DFT results

GGA-PBEsol gives LiAg3HfTe4 in P-43m a lowest Γ-point phonon frequency excluding acoustic modes (imaginary reported as negative) of 35.84 cm⁻¹, a relative permittivity ε$_r$ (electronic contribution, averaged over directions) of 7.409, a n$_∞$ (orientational average) of 2.722 and an optical birefringence (extraordinary minus ordinary) of 0.000.
MACE-MPA-0 (machine-learned potential) gives tetragonal LaNb$_2$Si$_2$C in P4/mmm, tetragonal a lowest Γ-point phonon frequency excluding acoustic modes (imaginary reported as negative) of 80.60 cm⁻¹.
MACE-MPA-0 (machine-learned potential) predicts that cubic Sr$_2$CdTeO$_6$ in Fm$\bar{3}$m, cubic has a lowest Γ-point phonon frequency excluding acoustic modes (imaginary reported as negative) of -176.7 cm⁻¹.
r²SCAN+D3(BJ)-ATM predicts that LiNbO2 in P63/mmc (-1% uniaxial strain along [11-20]) has a lowest Γ-point phonon frequency excluding acoustic modes (imaginary reported as negative) of 73.85 cm⁻¹, a relative permittivity ε$_r$ (electronic contribution, averaged over directions) of 8.223 and a n$_∞$ (orientational average) of 2.868.
GGA-PBEsol gives FeRu3Ga12 in Amm2 (+1.2% biaxial strain in the (001) plane) a lowest Γ-point phonon frequency excluding acoustic modes (imaginary reported as negative) of 62.49 cm⁻¹.
r²SCAN gives CaRuPdIn in F-43m a lowest Γ-point phonon frequency excluding acoustic modes (imaginary reported as negative) of 121.8 cm⁻¹.
GGA-PBEsol gives tetragonal VCr$_2$ in I4/mmm, tetragonal a lowest Γ-point phonon frequency excluding acoustic modes (imaginary reported as negative) of 252.5 cm⁻¹.
GGA-PBEsol predicts that BeHg2Zn2Se5 in R3m has a lowest Γ-point phonon frequency excluding acoustic modes (imaginary reported as negative) of 17.27 cm⁻¹.
GGA-PBEsol predicts that tetragonal ZrTaW$_2$Ge$_2$ in P4mm, tetragonal has a lowest Γ-point phonon frequency excluding acoustic modes (imaginary reported as negative) of 84.14 cm⁻¹.
CHGNet 0.3.0 (machine-learned potential) gives tetragonal Mg$_3$SnS$_4$ in P4/mmm, tetragonal (strained +1.8% in shear between [100] and [001]) a lowest Γ-point phonon frequency excluding acoustic modes (imaginary reported as negative) of -55.77 cm⁻¹.
HSE predicts that hcp Ag in P6$_3$/mmc, hexagonal has a lowest Γ-point phonon frequency excluding acoustic modes (imaginary reported as negative) of 69.84 cm⁻¹.
rVV10 gives 1T-TiSe$_2$ in P$\bar{3}$m1, trigonal (+2.4% axial strain along [1$\bar{1}$00] at fixed cross-section) a lowest Γ-point phonon frequency excluding acoustic modes (imaginary reported as negative) of 109.4 cm⁻¹.
HSE06+D3(BJ) predicts that monoclinic WSeTe in Pm, monoclinic has a lowest Γ-point phonon frequency excluding acoustic modes (imaginary reported as negative) of 93.04 cm⁻¹.
PET-OMat-S+D3(BJ) (machine-learned potential) gives monoclinic C$_6$N$_4$ in P2$_1$/c, monoclinic (at 2 GPa) a lowest Γ-point phonon frequency excluding acoustic modes (imaginary reported as negative) of 77.55 cm⁻¹.
GGA-PBEsol predicts that Ca2AuAl7 in P-4m2 has a lowest Γ-point phonon frequency excluding acoustic modes (imaginary reported as negative) of 51.28 cm⁻¹, a basal-plane ρ$_e$-ph at room temperature of 10.41 uOhm cm, an e-ph resistivity at room temperature (I ∥ c) of 77.42 uOhm cm, a dimensionless electron–phonon coupling λ$_{el}$-ph of 0.193 and an average distance an electron travels between collisions at room temperature of 17.02 nm.
GGA-PBEsol predicts that PbPtS2Se2 in Imm2 has a lowest Γ-point phonon frequency excluding acoustic modes (imaginary reported as negative) of 36.38 cm⁻¹.
r²SCAN gives hexagonal ZrCuSn in P6$_3$mc, hexagonal (+1.5% biaxial strain in (0001), no Poisson relaxation) a lowest Γ-point phonon frequency excluding acoustic modes (imaginary reported as negative) of 93.38 cm⁻¹.
GGA-PBEsol predicts that tetragonal Au$_4$Sn$_3$ in I4/mmm, tetragonal has a lowest Γ-point phonon frequency excluding acoustic modes (imaginary reported as negative) of 22.33 cm⁻¹.
MACE-MPA-0 (machine-learned potential) gives tetragonal NbPt$_3$ in I4/mmm, tetragonal a lowest Γ-point phonon frequency excluding acoustic modes (imaginary reported as negative) of 97.49 cm⁻¹.
rVV10 predicts that rhombohedral ScHBrI in R3m, rhombohedral has a lowest Γ-point phonon frequency excluding acoustic modes (imaginary reported as negative) of 84.75 cm⁻¹.
HSE predicts that tetragonal LaCoIrGe$_2$ in I$\bar{4}$m2, tetragonal has a lowest Γ-point phonon frequency excluding acoustic modes (imaginary reported as negative) of 119.8 cm⁻¹.
GGA-PBEsol gives monoclinic Sc$_2$CuAgSe$_4$ in Cm, monoclinic a lowest Γ-point phonon frequency excluding acoustic modes (imaginary reported as negative) of 58.73 cm⁻¹.
LDA gives cubic CsO$_4$Cl in F$\bar{4}$3m, cubic a lowest Γ-point phonon frequency excluding acoustic modes (imaginary reported as negative) of 91.95 cm⁻¹.
SevenNet-0 (machine-learned potential) predicts that tetragonal In$_2$CuO$_4$ in P4/ncc, tetragonal (remark: not the ground state) has a lowest Γ-point phonon frequency excluding acoustic modes (imaginary reported as negative) of 72.82 cm⁻¹.
AM05 predicts that tetragonal MgYZn$_2$Pb in I$\bar{4}$m2, tetragonal has a lowest Γ-point phonon frequency excluding acoustic modes (imaginary reported as negative) of 73.58 cm⁻¹.
r²SCAN predicts that beta-cristobalite AlPO$_4$ has a lowest Γ-point phonon frequency excluding acoustic modes (imaginary reported as negative) of -85.30 cm⁻¹.
LDA gives orthorhombic MgPtO$_3$ in Cmcm, orthorhombic a lowest Γ-point phonon frequency excluding acoustic modes (imaginary reported as negative) of 89.19 cm⁻¹.
r²SCAN gives trigonal ZnS in P3m1, trigonal a lowest Γ-point phonon frequency excluding acoustic modes (imaginary reported as negative) of 27.97 cm⁻¹, a relative permittivity ε$_r$ (electronic contribution, averaged over directions) of 5.423, a n$_∞$ (orientational average) of 2.329 and an optical birefringence (extraordinary minus ordinary) of 0.004. Measurements on ZnS (phase not stated) find a refractive index of 2.36 (optical region). Measurements on ZnS (sphalerite, F-43m) find an electronic permittivity of 5.2. Measurements on ZnS (wurtzite, P63mc) find a size of the birefringence of 0.004 (single crystal, at 1400 nm).
GGA-PBEsol gives rhombohedral Au$_4$SrAs$_2$ in R$\bar{3}$m, rhombohedral a lowest Γ-point phonon frequency excluding acoustic modes (imaginary reported as negative) of -42.76 cm⁻¹.
GGA-PBEsol gives orthorhombic CaAg$_4$P$_2$ in Cmmm, orthorhombic (under biaxial strain of +0.8% in the (001) plane) a lowest Γ-point phonon frequency excluding acoustic modes (imaginary reported as negative) of 72.51 cm⁻¹.
MACE-MPA-0 (machine-learned potential) gives monoclinic K$_2$AcAlSe$_4$ in P2/m, monoclinic a lowest Γ-point phonon frequency excluding acoustic modes (imaginary reported as negative) of -89.92 cm⁻¹.
GGA-PBEsol predicts that Mg2HgSSe2 in P3m1 has a lowest Γ-point phonon frequency excluding acoustic modes (imaginary reported as negative) of 27.83 cm⁻¹.